{"compound": "Ge9Si", "space_group": "I-4m2", "method": "PET-MAD-S 1.6 (machine-learned potential)", "volume of the unit cell [Å³]": 452.7, "number of formula units Z": 2}